antiperovskite La3SnC (2 1 0) by r²SCAN+rVV10 → surface energy 1.08 J m-2
ScNi4As2 (2 0 1) (P42/mnm), without spin polarization by r2SCAN → surface energy 1.57 J m-2
Nb5Ir4Rh (1 0 1) (P4/mmm), 8.4 Å slab by optB88-vdW (remark: doubtful: it includes the strain energy of another functional's geometry) → surface energy 2.96 J m-2
Ti2MnFe3 (11-23) (P63/mmc) by r2SCAN → surface energy 2.51 J m-2
Hf15HgC8N8 (0 1 0) (P1) by r2SCAN → surface energy 1.72 J m-2
CaCuO3 (1 0 1) (Pnma) by r2SCAN → surface energy 0.88 J m-2
CsSmMnSe3 (Cmcm), (041) surface by r2SCAN → surface energy 0.39 J m-2
LaSe2 (0 0 1) (P21/c), 16.8 Å slab by PBEsol → surface energy 0.80 J m-2
Mg3B2N4 (1 1 0) (C222) by r2SCAN (remark: may be polar) → surface energy 1.16 J m-2
Ba4ZnO (Cmcm), (310) surface by r2SCAN → surface energy 0.31 J m-2
monoclinic Bi2Te2O5(TeO3)2 (0 1 1), O-terminated, with BiTeO, O and TeO beneath by r2SCAN → surface energy 0.47 J m-2
Pb7Bi4Se13 (1 0 -3) (C2/m) by r2SCAN → surface energy 0.34 J m-2